Simulation summary

Calculations on infinite-layer CaCuO₂ (biaxially strained by -0.8% in the (110) plane) with r2SCAN meta-GGA yield an out-of-plane strain normal to (110) of 0.325 %.